DFT results

Compound; Symmetry; System; Functional; Remark; Result; experimental value
Pd4AuIn; C2/m; 9 GPa; PBEsol+DMFT; -; electronic heat capacity coefficient 4.500 mJ/(mol K²); -
TbFe2B2; I4/mmm; -; PBEsol+DMFT; -; electronic heat capacity coefficient 23.235 mJ/(mol K²); -
LaZnInS3; Pnma; -; r2SCAN meta-GGA; -; "vibrational contribution to the entropy at 50 K 37.2 J/(mol K); vibrational contribution to the entropy at 100 K 91.8 J/(mol K); vibrational contribution to the entropy at 200 K 174.0 J/(mol K); vibrational contribution to the entropy at 298 K 229.2 J/(mol K); vibrational contribution to the entropy at 600 K 330.6 J/(mol K); vibrational contribution to the entropy at 1000 K 406.2 J/(mol K)"; -
GdZn2; Imma; -; r2SCAN meta-GGA; -; "hull distance 0.0 meV atom⁻¹; cohesive energy 2.73 eV atom⁻¹; D(E_F) 0.70 per eV per atom; unrenormalised electronic heat capacity coefficient 4.98 mJ/(mol K²); theoretical density 7.93 g/cm^3"; -
defect chalcopyrite zinc gallium telluride (ZnGa2Te4); -; -; PET-OMAD-S (machine-learned potential); -; "linear CTE α_avg (300 K) 9.845 ppm/°C; Grüneisen parameter at room temperature 0.717; molar heat capacity at constant pressure and 300 K 169.47 J/(mol K); standard entropy at 298.15 K 296.73 J/(mol K)"; ZnGa2Te4 (phase not stated): heat capacity 174.8 J/(mol K) (300 K, smoothed values)
AgCu2IrCl8; P-1; -; r2SCAN meta-GGA; -; "hull distance 50 meV atom⁻¹; cohesive energy 3.02 eV atom⁻¹; D(E_F) 0.44 per eV per atom; unrenormalised electronic heat capacity coefficient 12.4 mJ/(mol K²); theoretical density 4.31 g/cm^3; DFT+SOC formation energy -0.682 eV atom⁻¹"; -
AuGeAs2; I-42d; -; r2SCAN meta-GGA; -; "hull distance 129 meV atom⁻¹; cohesive energy 3.23 eV atom⁻¹; D(E_F) 0.40 per eV per atom; unrenormalised electronic heat capacity coefficient 3.80 mJ/(mol K²); theoretical density 7.34 g/cm^3; DFT+SOC formation energy 0.023 eV atom⁻¹"; -
Mn6Rh5Pt; Cmmm; -; r2SCAN meta-GGA; -; "hull distance 9 meV atom⁻¹; cohesive energy 4.83 eV atom⁻¹; D(E_F) 0.49 per eV per atom; unrenormalised electronic heat capacity coefficient 13.9 mJ/(mol K²); theoretical density 10.15 g/cm^3; DFT+SOC formation energy -0.470 eV atom⁻¹"; -
Mg4PdZn2; R-3m; -; r2SCAN meta-GGA; -; "hull distance 72 meV atom⁻¹; cohesive energy 2.23 eV atom⁻¹; D(E_F) 0.31 per eV per atom; unrenormalised electronic heat capacity coefficient 5.04 mJ/(mol K²); theoretical density 4.30 g/cm^3"; -
aluminogermanate sodalite Li4Al3Ge3O12I; -; -; r2SCAN meta-GGA; -; "isochoric molar heat capacity at 50 K 62 J/(mol K); isochoric molar heat capacity at 100 K 156 J/(mol K); isochoric molar heat capacity at 200 K 308 J/(mol K); isochoric molar heat capacity at 298 K 402 J/(mol K); isochoric molar heat capacity at 600 K 515 J/(mol K); isochoric molar heat capacity at 1000 K 550 J/(mol K)"; -
NaCl-type lithium hydride (LiH); -; -; DFT-LDA; doubtful; "linear CTE α_avg (300 K) 25.00 ppm/°C; Grüneisen parameter at room temperature 1.062; molar heat capacity at constant pressure and 300 K 26.54 J/(mol K); standard entropy at 298.15 K 17.090 J/(mol K)"; linear thermal expansion coefficient 42.6 10⁻⁶/K (298 to 373 K), heat capacity 27.9 J/(mol K) (298.15 K), standard entropy 20 J/(mol K) (298.15 K)
FeIrPt6; I4/mmm; -; r2SCAN meta-GGA; -; "hull distance 25 meV atom⁻¹; cohesive energy 5.89 eV atom⁻¹; D(E_F) 0.62 per eV per atom; unrenormalised electronic heat capacity coefficient 11.76 mJ/(mol K²); theoretical density 19.87 g/cm^3; DFT+SOC formation energy -0.133 eV atom⁻¹"; -
FeCoSb4; P2/m; -; PBEsol+DMFT; -; electronic heat capacity coefficient 17.496 mJ/(mol K²); -
LaYMn2Co2As4; C222; with the lattice vectors of LaYMn2Co2P4; PBEsol+DMFT; -; electronic heat capacity coefficient 18.98 mJ/(mol K²); -
AgZnIn; P3m1; -; r2SCAN meta-GGA; -; "hull distance 127 meV atom⁻¹; cohesive energy 2.18 eV atom⁻¹; D(E_F) 0.33 per eV per atom; unrenormalised electronic heat capacity coefficient 2.31 mJ/(mol K²); theoretical density 8.38 g/cm^3"; -
LaNiGe3; I4mm; -; PBEsol+DMFT; -; electronic heat capacity coefficient 2.805 mJ/(mol K²); -
V4AuGaC2; P-6m2; -; r2SCAN meta-GGA; -; "hull distance 1 meV atom⁻¹; cohesive energy 5.54 eV atom⁻¹; D(E_F) 0.47 per eV per atom; unrenormalised electronic heat capacity coefficient 8.80 mJ/(mol K²); theoretical density 8.50 g/cm^3; DFT+SOC formation energy -0.526 eV atom⁻¹"; -
Ni3N; P6322; -; r2SCAN meta-GGA; -; "isochoric molar heat capacity at 50 K 14.8 J/(mol K); isochoric molar heat capacity at 100 K 43.6 J/(mol K); isochoric molar heat capacity at 200 K 71.2 J/(mol K); isochoric molar heat capacity at 298 K 83.2 J/(mol K); isochoric molar heat capacity at 600 K 94.8 J/(mol K); isochoric molar heat capacity at 1000 K 98.0 J/(mol K)"; -
TiFe3; Fm-3m; -; r2SCAN meta-GGA; -; "hull distance 47 meV atom⁻¹; cohesive energy 4.79 eV atom⁻¹; D(E_F) 0.66 per eV per atom; unrenormalised electronic heat capacity coefficient 6.16 mJ/(mol K²); theoretical density 7.19 g/cm^3"; -
Pd5PtSn2; Pbam; -; r2SCAN meta-GGA; -; "hull distance 0.0 meV atom⁻¹; cohesive energy 4.58 eV atom⁻¹; D(E_F) 0.20 per eV per atom; unrenormalised electronic heat capacity coefficient 3.84 mJ/(mol K²); theoretical density 12.46 g/cm^3; DFT+SOC formation energy -0.480 eV atom⁻¹"; -
SrAg2GaS4; I-42m; -; r2SCAN meta-GGA; -; "hull distance 11 meV atom⁻¹; cohesive energy 3.72 eV atom⁻¹; D(E_F) 0.42 per eV per atom; unrenormalised electronic heat capacity coefficient 8.00 mJ/(mol K²); theoretical density 4.78 g/cm^3"; -
SrMnRhO6; P312; -; r2SCAN meta-GGA; -; "isochoric molar heat capacity at 50 K 27.0 J/(mol K); isochoric molar heat capacity at 100 K 66.6 J/(mol K); isochoric molar heat capacity at 200 K 131.4 J/(mol K); isochoric molar heat capacity at 298 K 169.2 J/(mol K); isochoric molar heat capacity at 600 K 207.9 J/(mol K); isochoric molar heat capacity at 1000 K 217.8 J/(mol K)"; -
TaNb4Ga3; I4/mcm; -; r2SCAN meta-GGA; -; "hull distance 24 meV atom⁻¹; cohesive energy 5.67 eV atom⁻¹; D(E_F) 0.57 per eV per atom; unrenormalised electronic heat capacity coefficient 10.72 mJ/(mol K²); theoretical density 9.40 g/cm^3; DFT+SOC formation energy -0.398 eV atom⁻¹"; -
ThSe3 (thorium triselenide); P21/m; -; r2SCAN+rVV10; -; "vibrational contribution to the entropy at 50 K 26.4 J/(mol K); vibrational contribution to the entropy at 100 K 67.2 J/(mol K); vibrational contribution to the entropy at 200 K 125.6 J/(mol K); vibrational contribution to the entropy at 298 K 162.8 J/(mol K); vibrational contribution to the entropy at 600 K 231.2 J/(mol K); vibrational contribution to the entropy at 1000 K 282.0 J/(mol K)"; -